Calculated properties

Cu7BiO12 (space group Im-3), neutral C interstitial, 40-atom cell by vdW-DF2 -> density of states N(E) averaged over approximately E_F ± 0.4 eV 0.412 states/eV per atom